First-principles data

* HfMg2B6 (space group #166): DFT (LDA) density of states within about 0.4 eV of the Fermi level 0.234 states/eV per atom
* SnGe3 (space group #186), neutral germanium-on-tin antisite defect, 32 atoms/cell: DFT-PBE density of states within about 0.4 eV of the Fermi level 0.098 states/eV per atom
* fcc Cu: DFT (r2SCAN) density of states within about 0.4 eV of the Fermi level 0.311 states/eV per atom
* Pd (space group Fm-3m), neutral N interstitial, 27-atom cell: LAK (remark: doubtful) density of states within about 0.4 eV of the Fermi level 1.239 states/eV per atom
* NbMo2B6 (space group #166): DFT (r2SCAN) density of states within about 0.4 eV of the Fermi level 0.353 states/eV per atom, energy of mixing from NbB2 and MoB2 in the P6/mmm structure -15.44 meV/atom
* rock-salt NbC (space group Fm-3m): DFT (LDA) density of states within about 0.4 eV of the Fermi level 0.347 states/eV per atom
* YMn6Sn2Si2Ge2 (space group #191): DFT-PBEsol density of states within about 0.4 eV of the Fermi level 0.585 states/eV per atom, spin polarisation near the Fermi level 6.14 %, largest spin moment on one atom 2.026 μB
* Al2Ir (space group P4/mmm): DFT (LDA) density of states within about 0.4 eV of the Fermi level 0.323 states/eV per atom
* W3MoSi8 (space group #65): vdW-DF-cx density of states within about 0.4 eV of the Fermi level 0.124 states/eV per atom
* YAg (space group #166): DFT-PBEsol density of states within about 0.4 eV of the Fermi level 0.810 states/eV per atom, shear modulus (Hill average) 31.89 GPa, Young's modulus (Hill average) 83.93 GPa, highest zone-centre vibration of the computed cell 139.1 cm⁻¹, Poisson's ratio (Hill average) 0.316, longitudinal speed of sound in a polycrystal 4.081 km/s
* HfZrTa3NbC6 (space group #8), uniaxially strained by +2.25% along [001], zero transverse strain: optB88-vdW density of states within about 0.4 eV of the Fermi level 0.308 states/eV per atom
* AlB2 (space group #191): DFT (r2SCAN) density of states within about 0.4 eV of the Fermi level 0.122 states/eV per atom